r2SCAN+rVV10 run on Rb2K3US6 in C2/m finished: DOS at EF with SOC = 0.64 per eV per atom
DFT (r2SCAN) run on MgIn2P2 in P63/mmc, no. 194, temperature: 300 K (remark: metallic, and in good metals electrons carry most of the heat; the lattice part leaves out scattering by electrons, so may be too high) finished: κL = 2.6 W/(m·K), lattice contribution to thermal conductivity in the isotopically pure limit = 2.6 W/(m·K), lattice contribution to the thermal conductivity with 100 nm grains = 1.9 W/(m·K), lattice thermal diffusivity αL = 1.5 mm²/s, volumetric heat capacity at constant volume = 1.69 MJ/(m³ K), anharmonic phonon linewidth as a percentage of phonon frequency (weighted by heat capacity) = 4.5
PBEsol+DMFT run on Co4NiIn5 in P4/mmm, no. 123 finished: maximum dynamically screened moment of a d shell in the paramagnetic state = 0.420 Bohr magnetons, largest instantaneous d-shell magnetic moment = 1.410 Bohr magnetons, quasiparticle mass enhancement = 1.775
DFT (LDA) run on HfZn7 in Fm-3m, no. 225 finished: V/N = 15 A^3/atom
DFT (r2SCAN) run on EuNiGe in P21/c, no. 14 finished: stiffness matrix element C46 = -6.9 GPa
DFT (r2SCAN) run on ThCr2Si2-type BaRu2As2 finished: avg. Bader vol. (Ba) = 26.5 Å³, avg. Bader vol. (Ru) = 18.5 Å³, avg. Bader vol. (As) = 22.0 Å³
DFT (r2SCAN) run on Zr2ZnSi2 in C2/m finished: avg. Bader vol. (Zr) = 15.2 Å³, avg. Bader vol. (Zn) = 14.8 Å³, avg. Bader vol. (Si) = 19.6 Å³
DFT (r2SCAN) run on CaAl12Si4O27 in P-3, no. 147, temperature: 600 K finished: lattice thermal conductivity along the a axis = 5.0 W/(m·K), b-axis lattice thermal conductivity = 5.0 W/(m·K), lattice thermal conductivity along the c axis = 5.0 W/(m·K)
DFT (r2SCAN) run on Sr2Cu3O5 in Cmmm, no. 65, temperature: 600 K finished: κ-weighted median phonon group velocity for transport along the most conductive direction = 2.6 km s⁻¹, median relaxation time of heat-carrying phonons along the highest-κ direction = 2.0 ps
PBEsol+DMFT run on V7Zn in R-3m, no. 166, aluminum dopant on a zinc site (Al(Zn)), 1/4 substitution finished: maximum dynamically screened moment of a d shell in the paramagnetic state = 0.343 Bohr magnetons, largest instantaneous d-shell magnetic moment = 1.947 Bohr magnetons
r2SCAN+rVV10, harmonic run on LaGaTe2 in P21/m, no. 11, element: Ga finished: lowest zone-centre optical mode frequency calculated with r2SCAN (negative if imaginary) = 54 cm-1, max. phonon frequency at q = 0 (r2SCAN, without NAC) = 189 cm-1, lowest cell-doubling phonon frequency (r2SCAN, negative if imaginary) = 31 cm-1, r²SCAN minimum phonon frequency (negative if imaginary, otherwise set to 0) = 0 cm-1, highest lattice vibrational frequency from the r2SCAN meta-GGA = 197 cm-1, ⟨ωph⟩ (r2SCAN) = 99 cm-1
r2SCAN+rVV10 run on CeAg3Cl7 in Cm, no. 8 finished: V/N = 26 A^3/atom
r2SCAN + spin-orbit coupling run on C7H4F2O2 in P21/c, no. 14 finished: r2SCAN-calculated gap including spin-orbit effects = 3.32 eV
r2SCAN+rVV10 run on CePuH2I4 in P-6m2, no. 187 finished: hull distance = 2 meV atom⁻¹, cohesion energy = 3.63 eV atom⁻¹, volumetric mass density = 6.53 g/cm3
hybrid DFT (HSE06) run on manganese orthogermanate in Pnma, no. 62 finished: V/N = 12 A^3/atom
DFT (r2SCAN) run on AgAl3As2Se2 in P-4m2 finished: EFG tensor eigenvalue Vzz for Ag = -5.99 ×10²¹ V/m², (Vxx − Vyy)/Vzz at the Ag site = 0.00, EFG tensor eigenvalue Vzz for As = 0.29 ×10²¹ V/m², (Vxx − Vyy)/Vzz at the As site = 0.57, magnitude of CQ(As) = 2.15 MHz, max. NQR freq. (As) = 1.13 MHz
DFT (r2SCAN) run on Zn7Be7Se10S4 in Cc finished: net magnetic moment μ = 0.0 μB/atom
PET-OMat-S (machine-learned potential) run on Al8NP7 in P-4m2, no. 115 (remark: without LO-TO splitting) finished: ω_max(Γ) = 521 cm-1
DFT (r2SCAN) run on LiV3Se4 (110) surface in P-43m, no. 215 finished: WF = 4.5 eV
DFT (r2SCAN) run on Li3Pu2TiS6 in C2/m finished: electron DOS effective mass = 0.86 mₑ, conduction-band effective DOS at 300 K = 2e+19 per cm³, energy separation to the next conduction band of the same spin = 0.17 eV, energy separation to the opposite-spin conduction band minimum = 0.55 eV, valence-band hole effective mass = 4.4 mₑ, density of states effective mass of holes = 3.8 mₑ
DFT-PBEsol run on MoPtNi2 in I-4m2, no. 119 finished: wavenumber of the lowest-lying optical phonon at the Brillouin zone centre (negative if imaginary) = 159.7 cm-1, phonon-limited in-plane resistivity ρab at 300 K = 18.65 μΩ cm, e-ph resistivity at 300 K (I ∥ c) = 51.08 μΩ cm, electron-phonon coupling parameter = 0.378, electron mean free path λ (300 K) = 4.565 nm
r2SCAN+rVV10 run on TlHgAuTe2 in P2/c finished: interband threshold energy Eib = 0.64 eV, total solar absorptance of an opaque surface = 57 %, visible light transmission (VLT) through a 10 nm film = 32 %, bandwidth of hyperbolic dispersion = 0.00 eV, ⟨ε2^inter⟩ (800–2500 nm) = 8.5
DFT (r2SCAN) run on HfTi2Zn3 in P-3m1, no. 164 finished: EFG tensor eigenvalue Vzz for Hf = -2.01 ×10²¹ V/m², (Vxx − Vyy)/Vzz at the Hf site = 0.00, magnitude of CQ(Hf) = 163 MHz, max. NQR freq. (Hf) = 35.0 MHz, EFG tensor eigenvalue Vzz for Ti = 0.20 ×10²¹ V/m², (Vxx − Vyy)/Vzz at the Ti site = 0.00
PET-OMat-S (machine-learned potential) run on TaTiW in Imma finished: wavenumber of the lowest-lying optical phonon at the Brillouin zone centre (negative if imaginary) = 90.38 cm-1